According to r2SCAN meta-GGA, the rubidium lead rhodium fluoride RbPbRhF6 [No. 74] has a unit-cell volume (36 atoms) of 623.5 Å³ and a volume per atom of 17.32 Å³.
At the DFT (PBEsol) level, the zirconium copper phosphide Zr4CuP [No. 124] shows a unit-cell volume of 218.8 Å³, a number of formula units Z of 2 and a volume per atom of 18.23 Å³.